Computed values

## monoclinic KSb₅S₈ (Pc), on the r2SCAN+rVV10 structure
GLLB-SC results
theoretical VBM–CBM gap: 2.7 eV
experimental value: optical gap = 1.82 eV (crystalline)

## Mg2Sc2Au3Zn (P-4m2), Ag substituting for Mg, 1 in 8
r2SCAN+SOC results
remark: doubtful: it includes the strain energy of another functional's geometry
energy of substitution: 0.8 eV

## tetragonal WLu₂O₆ (I4̄2m)
r2SCAN+rVV10 results
CBM effective mass: 2.38 mₑ

## cubic AlMnSr₂O₆ (Fm3̄m)
r2SCAN+U results
normalized volume derivative of the magnetic moment, (V/M)(dM/dV): 0.16
B: 179 GPa

## tetragonal AlIn₄AgTe₈ (P4̄2m)
GGA-PBEsol results
frequency of the lowest Γ-point optical mode (negative values denote imaginary frequencies): 29.17 cm⁻¹
mean phonon thermal conductivity κph at a temperature of 300 K: 1.595 W/m·K
lattice contribution to the thermal conductivity normal to the c axis at 300 K: 1.835 W/m·K
c-axis component of the lattice thermal conductivity tensor at 300 K: 1.115 W/m·K
κl,avg (300 K, no isotope scattering): 1.606 W/m·K

## HoOF (R-3m), at 600 K
r²SCAN results
phononic part of the thermal conductivity for heat flow along the crystallographic a axis: 3.8 W/m·K
phonon thermal conductivity along b: 3.8 W/m·K
lattice part of the thermal conductivity along c: 2.6 W/m·K

## tetragonal Ga₃In₄AgBa₂ (P4̄m2)
r²SCAN results
hyperbolic bandwidth: 0.00 eV
average interband ε₂ between 800 and 2500 nm: 30

## cubic Pd₂NiCo (Fm3̄m)
PBEsol+DMFT at 600 K with a fixed double counting, paramagnetic results
DMFT gap in the paramagnetic phase: 0.0 eV
largest DMFT instantaneous on-site magnetic moment (z component): 2.03 μB
largest screened local moment along one axis from paramagnetic DMFT: 1.93 μB

## SrIn (Fdd2)
r²SCAN results
(ρλ)_max (worst transport axis): 250 ×10⁻¹⁶ Ω m²

## monoclinic Cu₂Au₄Ba₃(110) (C2/m), 8.5 Å film
HSE results
remark: doubtful: it includes the strain energy of another functional's geometry
γ_surf: 0.6 J m-2

## orthorhombic ordered CaSe₀.₈S₀.₂ (Immm)
r2SCAN+rVV10 shifted to the HSE06 gap results
photon energy at which the direct absorption coefficient reaches 1 μm⁻¹: 3.93 eV
theoretical E_onset − Eg: 0.94 eV
photon energy at which the direct absorption coefficient reaches 10 μm⁻¹: 4.05 eV
linear absorption coefficient (direct transitions, 589 nm): 0.00 per μm
ideal solar cell efficiency for a 0.5 μm thick absorber with direct absorption only: 0.1 %

## orthorhombic ZnHf₄N₂ (Cmcm)
r²SCAN results
real part of the relative permittivity at 633 nm: 2.6
Im(ε) at 633 nm: 16